Task: estimate the r²SCAN result for Ti2Mn3Co (R-3m).
Answer: conventional cell volume (hexagonal axes) 254.5 Å³ and number of formula units Z 3

Q: What does r²SCAN give for AgAlF5 (Immm)?
A: The unit cell volume (Z = 2) is 180.2 Å³.

Task: estimate the r²SCAN result for Ca3ScGa4 (P4/mmm).
Answer: volume of the unit cell (Z = 1) 181.5 Å³ and volume per atom 22.69 Å³

Q: What does vdW-DF3-opt2 give for Ti4CuZn (P4/mmm)?
A: The volume of the conventional unit cell (Z = 1) is 92.44 Å³.

Q: What does r²SCAN give for Co2MoAl (Fm-3m)?
A: The unit cell volume (16 atoms) is 201.3 Å³ and the volume per atom is 12.58 Å³.

Task: estimate the BEEF-vdW result for K3Ag2AuCl6 (C2/m) (remark: doubtful: it relaxed to a cell whose proportions differ from the given one's by over 8%).
Answer: cell volume V 938.0 Å³ and number of atoms in the cell 24

Task: estimate the LDA result for Al2GaP2As (I4mm).
Answer: unit cell volume (Z = 2) 200.1 Å³

Q: What does r²SCAN+rVV10 give for BiMnS2Br (C2/m)?
A: The volume of the unit cell (Z = 4) is 463.2 Å³.

Task: estimate the r²SCAN result for Ta2AgCu5 (P4/mmm).
Answer: unit cell volume 109.0 Å³, number of atoms in the cell 8 and volume per atom 13.63 Å³

Q: What does PET-OMat-S (machine-learned potential) give for CuBi2ReO6 (C2/m)?
A: The cell volume (20 atoms) is 274.3 Å³.

Q: What does PBEsol give for Sc6GeTe4S (C2/m)?
A: The volume of the conventional unit cell (Z = 2) is 541.0 Å³.

Q: What does r²SCAN+D3(BJ) give for Sc2AsPO6 (R3m)?
A: The cell volume (hexagonal axes, 30 atoms) is 425.9 Å³.

Q: What does r²SCAN+rVV10 give for HfFeIrIn (F-43m)?
A: The unit cell volume is 252.6 Å³ and the number of atoms in the cell is 16.

Q: What does r²SCAN give for CaSb2O6 (P63/mcm)?
A: The unit-cell volume is 245.2 Å³ and the number of atoms in the cell is 18.

Q: What does r²SCAN+rVV10 give for Ti2SnO5 (P-1)?
A: The cell volume V is 423.7 Å³ and the number of atoms in the cell is 32.

Task: estimate the r²SCAN result for ZnCdHg2Te4 (P-42m).
Answer: unit cell volume (8 atoms) 268.7 Å³